DFT results

[HSE06] m-HfO2, F-C pair (FO–CO) (remark: C_O–F_O(+5) may not be converged): metastable (+5/+6) transition level above the valence band = 1.34 eV, metastable (+5/+6) transition level below the conduction band = 4.35 eV